DFT results

Crystal, Space group, Method, Result
TmZn, "Pm-3m, #221", LAK, volume of the conventional unit cell 44.68 Å³; number of formula units Z 1
Na3AuS2, "R-3c, #167", r2SCAN meta-GGA, volume of the unit cell (hexagonal axes) 832.3 Å³; number of atoms in the cell 36
Zr2TiP2Br2, R-3m, r²SCAN+rVV10, cell volume (hexagonal axes) 431.1 Å³; number of atoms in the cell 21
Sn2GeSi2, "Imm2, #44", DFT-LDA, cell volume V 497.3 Å³; number of formula units Z 4; volume per atom 24.86 Å³
Cd5S4Te, "I-4m2, #119", SevenNet-0 (machine-learned potential), unit cell volume 560.5 Å³; number of atoms in the cell 20
LaAgOS, "I-4m2, #119", GGA-PBEsol, conventional cell volume (16 atoms) 317.5 Å³; volume per atom 19.84 Å³
Sr6AgN, C2/m, PET-MAD-S 1.6 (machine-learned potential), unit cell volume 641.9 Å³; number of formula units Z 2
Cs6WO4TeF2, "F-43m, #216", r²SCAN+rVV10, conventional cell volume (56 atoms) 1712 Å³
BaIrO3, P63cm, r2SCAN meta-GGA, unit cell volume 446.7 Å³; number of formula units Z 6
CrBr2, "P42/mnm, #136", PET-OMat-S+D3(BJ) (machine-learned potential), cell volume V 153.9 Å³; number of formula units Z 2
PbThI6, P-31c, r²SCAN+rVV10, unit-cell volume (16 atoms) 709.8 Å³
R8 Ge, R-3, GGA-PBE, "volume of the unit cell (hexagonal axes, 24 atoms) 519.3 Å³"
Y4CNS2, "P2/m, #10", HSE06 hybrid DFT, volume of the unit cell (8 atoms) 145.1 Å³
Li2MnAlH6, "P21/c, #14", r2SCAN meta-GGA, unit cell volume 140.4 Å³; number of atoms in the cell 20
PbZn5S6, "P3m1, #156", GGA-PBE, unit cell volume 268.2 Å³; number of formula units Z 1
8H-SiC, P63mc, GGA-PBEsol, volume of the unit cell (16 atoms) 165.4 Å³; volume per atom 10.34 Å³